With r²SCAN, we obtain for AgHF2 (space group I4/mcm) a cell volume V (16 atoms) of 176.3 Å³.